Simulation summary

* W, diffusion of the Mo(W)-V(W) complex: DFT-r2SCAN E_mig for 3D diffusion 1.92 eV, highest TS energy among impurity hops 1.69 eV, activation energy of diffusion 5.57 eV, energy required to form a vacancy 3.67 eV, solute–vacancy pair binding energy (negative = repulsive) 0.02 eV [experiment: W (Im-3m): activation energy of diffusion 460 kJ/mol (for Mo)]
* zircon-type HfO₄Si, Fe hopping between interstitial positions, q=0, unpaired electrons: 2: RPA+ on r2SCAN's orbitals (remark: this method missed its lab check) diffusion barrier along [0 0 1] 0.42 eV
* hexagonal La₂O₃ in P3̄m1, Sb hopping between interstitial positions, q=+5: DFT-r2SCAN ΔEm for migration in the (0 0 1) plane 2.06 eV, 3D migration energy Em (upper bound) 3.21 eV
* β-Ga₂O₃, Cl hopping between interstitial positions, q=-1: RPA+ on HSE06's orbitals (remark: this method missed its lab check) diffusion barrier along [0 1 0] 0.24 eV
* zinc-blende SZn in F4̄3m, diffusion of the Sc(Zn)-V(Zn) complex, q=-1: DFT-HSE06 E_mig for 3D diffusion 1.40 eV, highest TS energy among impurity hops 0.48 eV
* bixbyite O₃Y₂ in Ia3̄, As hopping between interstitial positions, q=-1: DFT-r2SCAN E_mig for 3D diffusion 1.16 eV
* CaO, migration of the O vacancy, q=+2: DFT-r2SCAN (remark: not checked against measurements) migration barrier for a nearest-neighbor hop of 3.39 Å 1.86 eV
* Rh, diffusion of the Pd(Rh)-V(Rh) complex: DFT-r2SCAN E_mig for 3D diffusion 1.87 eV, highest TS energy among impurity hops 1.47 eV, activation energy of diffusion 3.58 eV, energy required to form a vacancy 1.81 eV, solute–vacancy pair binding energy (negative = repulsive) 0.10 eV
* Ba₂CuHgO₄ in P4/mmm, O hopping between interstitial positions, ion charge: -2, path: the easiest: r2SCAN on a learned potential's paths migration barrier 0.96 eV
* ordered ferroelectric Hf₀.₅Zr₀.₅O₂, C hopping between interstitial positions, q=-2: DFT-r2SCAN (remark: this method missed its lab check) diffusion barrier along [1 0 0] 1.27 eV
* ZnTe in F-43m, La migration by the interstitial mechanism, zinc-blende, charge +3: DFT-r2SCAN (remark: The r2SCAN search in the smaller supercell gave a path whose top lies 0.3 eV above this path's highest saddle in that same cell) E_mig for 3D diffusion 0.65 eV
* B₄Ca₃H₁₂O₃ in Cmc2₁, migration of the Ca vacancy, ion charge: 2, path: the easiest: r2SCAN on a learned potential's paths migration barrier 1.43 eV